Simulation summary

- Cd2OSe [Pnma]: r²SCAN CV at 50 K 39.6 J/(mol K), CV at 100 K 64.0 J/(mol K), CV at 200 K 84.0 J/(mol K), CV at 298 K 91.6 J/(mol K), CV at 600 K 97.6 J/(mol K), CV at 1000 K 98.8 J/(mol K)
- rhombohedral Cu₃Fe₂MgO₈ [R3̄m]: r2SCAN+U E above hull 21 meV atom⁻¹, electronic density of states at the Fermi level N(EF) 0.29 per eV per atom, unrenormalised electronic heat capacity coefficient 9.4 mJ/(mol K²), mass per unit volume 5.31 g/cm³
- Cu3Au-type MnPt₃: r²SCAN E above hull 0.0 meV atom⁻¹, cohesion energy 5.58 eV/atom, electronic density of states at the Fermi level N(EF) 0.72 per eV per atom, unrenormalised electronic heat capacity coefficient 6.80 mJ/(mol K²), mass per unit volume 17.8 g/cm³, formation energy E_f calculated with spin–orbit coupling (SOC) -0.492 eV/atom
- monoclinic Fe₂Pt₆Rh [C2/m]: r²SCAN E above hull 45 meV atom⁻¹, cohesion energy 5.65 eV/atom, electronic density of states at the Fermi level N(EF) 0.81 per eV per atom, unrenormalised electronic heat capacity coefficient 17.19 mJ/(mol K²), mass per unit volume 17.47 g/cm³, formation energy E_f calculated with spin–orbit coupling (SOC) -0.208 eV/atom
- orthorhombic AsPSr₂Zn [Cmc2₁]: r2SCAN+rVV10 CV at 50 K 43.0 J/(mol K), CV at 100 K 86.0 J/(mol K), CV at 200 K 112.0 J/(mol K), CV at 298 K 118.5 J/(mol K), CV at 600 K 123.0 J/(mol K), CV at 1000 K 124.0 J/(mol K)
- YNi3ZnB [P6/mmm]: r²SCAN E above hull 0.0 meV atom⁻¹, cohesion energy 4.82 eV/atom, electronic density of states at the Fermi level N(EF) 0.37 per eV per atom, unrenormalised electronic heat capacity coefficient 5.22 mJ/(mol K²), mass per unit volume 7.43 g/cm³
- orthorhombic Ca₃Ge₃Zn₂ [Cmcm]: r²SCAN E above hull 49 meV atom⁻¹, cohesion energy 3.21 eV/atom, electronic density of states at the Fermi level N(EF) 0.08 per eV per atom, unrenormalised electronic heat capacity coefficient 1.52 mJ/(mol K²), mass per unit volume 4.53 g/cm³
- monoclinic InO₆RuSr₂ [P2₁/c]: r²SCAN CV at 50 K 37 J/(mol K), CV at 100 K 97 J/(mol K), CV at 200 K 169 J/(mol K), CV at 298 K 203 J/(mol K), CV at 600 K 235 J/(mol K), CV at 1000 K 244 J/(mol K)
- tetragonal CrMo₅Si₂ [P4̄m2]: r²SCAN E above hull 41 meV atom⁻¹, cohesion energy 5.39 eV/atom, electronic density of states at the Fermi level N(EF) 0.48 per eV per atom, unrenormalised electronic heat capacity coefficient 8.96 mJ/(mol K²), mass per unit volume 8.62 g/cm³
- amorphous Co₁₄Fe₆₆P₁₀W₁₀: r²SCAN (remark: a learned potential made the glass; some cells are partly ordered) vibrational entropy (300 K) 3.55 k_B per atom, zero-point vibrational energy (ZPVE) 37.4 meV atom⁻¹
- hexagonal InN₂PZr₄ [P6̄m2]: r²SCAN E above hull 56 meV atom⁻¹, cohesion energy 6.20 eV/atom, electronic density of states at the Fermi level N(EF) 0.29 per eV per atom, unrenormalised electronic heat capacity coefficient 5.44 mJ/(mol K²), mass per unit volume 6.83 g/cm³
- tetragonal CrSiTb [P4/nmm]: r2SCAN, harmonic upper bound over lower bound of the lowest forbidden phonon frequency range (DFT-r2SCAN, 1 if there is none) 1.29, vibrational zero-point energy at the r²SCAN level 34.4 meV atom⁻¹, entropy of lattice vibrations at 298 K at the r2SCAN level 95.1 J/(mol K)
- orthorhombic Al₄CoLa [Pmma]: r²SCAN CV at 50 K 24.0 J/(mol K), CV at 100 K 70.2 J/(mol K), CV at 200 K 118.2 J/(mol K), CV at 298 K 133.8 J/(mol K), CV at 600 K 145.2 J/(mol K), CV at 1000 K 148.2 J/(mol K)
- Zr6CrAs2 [P-62m], at 15 GPa: PBEsol+DMFT Sommerfeld parameter γ 16.245 mJ/(mol K²)
- monoclinic HfN₄Sr₂U [P2/m]: r²SCAN E above hull 24 meV atom⁻¹, cohesion energy 5.83 eV/atom, electronic density of states at the Fermi level N(EF) 0.36 per eV per atom, unrenormalised electronic heat capacity coefficient 6.80 mJ/(mol K²), mass per unit volume 8.79 g/cm³, formation energy E_f calculated with spin–orbit coupling (SOC) -1.521 eV/atom
- SrY3V4O16 [P-4m2]: r²SCAN E above hull 81 meV atom⁻¹, cohesion energy 6.35 eV/atom, electronic density of states at the Fermi level N(EF) 0.33 per eV per atom, unrenormalised electronic heat capacity coefficient 18.7 mJ/(mol K²), mass per unit volume 4.08 g/cm³
- monoclinic Al₃Ba₂Mg₉ [C2/c]: r²SCAN E above hull 20 meV atom⁻¹, cohesion energy 2.27 eV/atom, electronic density of states at the Fermi level N(EF) 0.33 per eV per atom, unrenormalised electronic heat capacity coefficient 10.9 mJ/(mol K²), mass per unit volume 2.70 g/cm³
- Ni4Pt5 [C2/m]: r²SCAN E above hull 39 meV atom⁻¹, cohesion energy 5.31 eV/atom, electronic density of states at the Fermi level N(EF) 1.07 per eV per atom, unrenormalised electronic heat capacity coefficient 22.68 mJ/(mol K²), mass per unit volume 16.61 g/cm³, formation energy E_f calculated with spin–orbit coupling (SOC) -0.083 eV/atom
- Y2Co2Ag [Cmmm]: r²SCAN E above hull 46 meV atom⁻¹, cohesion energy 4.28 eV/atom, electronic density of states at the Fermi level N(EF) 0.38 per eV per atom, unrenormalised electronic heat capacity coefficient 4.45 mJ/(mol K²), mass per unit volume 6.67 g/cm³
- monoclinic Ba₄BrI₂P [P2/m]: r2SCAN+rVV10 E above hull 16 meV atom⁻¹, cohesion energy 3.84 eV/atom, electronic density of states at the Fermi level N(EF) 0.42 per eV per atom, unrenormalised electronic heat capacity coefficient 7.92 mJ/(mol K²), mass per unit volume 4.91 g/cm³, formation energy E_f calculated with spin–orbit coupling (SOC) -1.730 eV/atom
- orthorhombic B₄Mo₂Ta [Immm]: r²SCAN E above hull 17 meV atom⁻¹, cohesion energy 6.89 eV/atom, electronic density of states at the Fermi level N(EF) 0.33 per eV per atom, unrenormalised electronic heat capacity coefficient 5.53 mJ/(mol K²), mass per unit volume 10.08 g/cm³, formation energy E_f calculated with spin–orbit coupling (SOC) -0.599 eV/atom
- orthorhombic In₅Pd₆Zr [Immm]: r²SCAN E above hull 35 meV atom⁻¹, cohesion energy 4.14 eV/atom, electronic density of states at the Fermi level N(EF) 0.34 per eV per atom, unrenormalised electronic heat capacity coefficient 9.6 mJ/(mol K²), mass per unit volume 10.23 g/cm³
- tetragonal La₂Pt₄ScZn₃ [P4̄m2]: r²SCAN E above hull 71 meV atom⁻¹, cohesion energy 4.85 eV/atom, electronic density of states at the Fermi level N(EF) 0.49 per eV per atom, unrenormalised electronic heat capacity coefficient 11.5 mJ/(mol K²), mass per unit volume 10.85 g/cm³, formation energy E_f calculated with spin–orbit coupling (SOC) -0.932 eV/atom
- monoclinic CSi₄ [C2/m]: PET-OMAD-S (machine-learned potential) lowest zone-center optical phonon frequency (negative if imaginary) 116.5 1/cm, αV/3 (300 K) 2.455 ppm/°C, Grüneisen parameter at 300 K 0.438, heat capacity at 300 K under constant pressure 91.40 J/(mol K), entropy at 298.15 K 83.45 J/(mol K)